Computed values

compound  space group  theory  result
WTaN₂  Pmm2  r2SCAN meta-GGA  conventional cell volume 125.6 Å³; number of atoms in the cell 12; volume per atom 10.46 Å³
TiZr₃S₆  C2/m  r2SCAN meta-GGA  unit cell volume 396.0 Å³; number of atoms in the cell 20
AlVTi₂  Fm3̄m  GGA-PBE  unit-cell volume (Z = 4) 253.8 Å³
Mg₂₃La₆Ge  Fm3̄m  r2SCAN meta-GGA  unit cell volume (120 atoms) 3158 Å³
Mg₃Eu₂Ca₄  I4/mcm  GGA-PBE  cell volume (Z = 4) 1320 Å³
LaAuAsH  P3m1  GGA-PBEsol  unit cell volume (4 atoms) 72.27 Å³
In5Ga2SbAs6  R3m  GGA-PBEsol  unit cell volume (hexagonal axes, Z = 3) 1156 Å³
Nb2TeO8  C2/m  r2SCAN meta-GGA  unit cell volume (22 atoms) 312.0 Å³; volume per atom 14.18 Å³
Ga₃Zn₂Ag₃  P1̄  r2SCAN meta-GGA  unit cell volume (Z = 1) 133.4 Å³
LaN₂  Fm3̄m  GGA-PBEsol  cell volume 190.4 Å³; number of atoms in the cell 12
Ni₂Co₄Rh  R3m  GGA-PBE  conventional cell volume (hexagonal axes, 21 atoms) 242.6 Å³
Pb3ZnSe4  P-43m  PET-OMat-S (machine-learned potential)  conventional cell volume (Z = 1) 286.9 Å³; volume per atom 35.86 Å³